First-principles data

* Sn3C2Ge in #8: PET-OMat-S (machine-learned potential) volume of the unit cell 483.8 Å³, number of formula units Z 4
* MgYPd2 in #123: PET-OMat-S (machine-learned potential) unit cell volume (4 atoms) 76.46 Å³
* Co3Sn4 in #12: r²SCAN volume of the conventional unit cell 251.2 Å³, number of atoms in the cell 14
* Sr3SbBO3 in #194: r²SCAN unit-cell volume (Z = 2) 338.2 Å³, volume per atom 21.14 Å³
* Ni2CuSn in #59: DFT-LDA unit cell volume (8 atoms) 98.73 Å³
* Cd2FeSiO5 in P4/nmm: PBE+U cell volume V (18 atoms) 230.2 Å³, volume per atom 12.79 Å³
* Sn2PbSTe2 in Cm: r²SCAN unit-cell volume 374.9 Å³, number of formula units Z 2
* BiAsSe3 in #160: rVV10 cell volume (hexagonal axes) 403.8 Å³, number of atoms in the cell 15